{"formula": "lautite (CuAsS)", "sg": "Pnma", "xc": "r²SCAN+D4", "zero-field NQR frequency ν_NQR of ⁷⁵As [MHz]": 67.5}